r2SCAN+rVV10 predicts that ZnSiCl in P-3m1 has a cell volume V (Z = 2) of 132.1 Å³. r²SCAN predicts that Hf2TaNbGe2 in Immm has a cell volume V of 218.8 Å³ and a number of atoms in the cell of 12.